Simulation summary

We ran r2SCAN+rVV10 on Fr2Sr2BiSb (space group P4mm) and found that its energy above hull is 1 meV/atom, its density is 5.38 g/cm³ and its formation energy with spin-orbit coupling is -0.923 eV/atom.
When Pb<sub>3</sub>K<sub>2</sub>I<sub>8</sub> (space group C2/m) is calculated with r2SCAN+rVV10, the energy above hull is 31 meV/atom, the cohesive energy is 2.75 eV/atom, the density is 4.73 g/cm³ and the formation energy with spin-orbit coupling is -0.936 eV/atom.
We ran r2SCAN on Ca<sub>3</sub>LiSbO<sub>6</sub> (space group R-3c) and found that its energy above hull is 0.0 meV/atom, its cohesive energy is 5.15 eV/atom, its density is 4.16 g/cm³ and its formation energy with spin-orbit coupling is -2.656 eV/atom.
When ZnCrPuO6 (space group P-31c) is calculated with r2SCAN, the energy above hull is 224 meV/atom, the cohesive energy is 4.96 eV/atom, the density is 7.44 g/cm³ and the formation energy with spin-orbit coupling is -2.217 eV/atom.
We ran r2SCAN+rVV10 on C<sub>13</sub>H<sub>9</sub>ClCu<sub>2</sub>N<sub>4</sub> (space group P-1) and found that its energy above hull is 244 meV/atom, its cohesive energy is 5.16 eV/atom and its density is 2.08 g/cm³.
We ran r2SCAN+rVV10 on AuRbTe (space group Pmma) and found that its energy above hull is 0.0 meV/atom, its cohesive energy is 3.12 eV/atom, its density is 6.41 g/cm³ and its formation energy with spin-orbit coupling is -0.725 eV/atom.
We ran r2SCAN on HfNa<sub>2</sub>Si<sub>4</sub>O<sub>11</sub> (space group C2/c) and found that its energy above hull is 0.0 meV/atom, its cohesive energy is 6.28 eV/atom, its density is 3.63 g/cm³ and its formation energy with spin-orbit coupling is -3.030 eV/atom.
We ran r2SCAN on BiKGeO<sub>4</sub> (space group P2<sub>1</sub>/m) and found that its energy above hull is 41 meV/atom, its cohesive energy is 4.29 eV/atom, its density is 5.11 g/cm³ and its formation energy with spin-orbit coupling is -1.607 eV/atom.
When Ni<sub>2</sub>HgRb<sub>3</sub>F<sub>9</sub> (space group P-3m1) is calculated with r2SCAN+U, the energy above hull is 2 meV/atom, the density is 5.49 g/cm³ and the formation energy with spin-orbit coupling is -2.491 eV/atom.
We ran r2SCAN+U on MnZnP<sub>2</sub>O<sub>7</sub> (space group P-1) and found that its energy above hull is 8 meV/atom and its density is 4.01 g/cm³.
When Ba3Cr2PuO9 (space group P-3m1) is calculated with r2SCAN+U, the energy above hull is 62 meV/atom and the density is 7.39 g/cm³.
We ran r2SCAN+rVV10 on InPmBa<sub>2</sub>S<sub>5</sub> (space group Cmc2<sub>1</sub>) (remark: 4f levels left out) and found that its energy above hull is 8 meV/atom and its density is 4.74 g/cm³.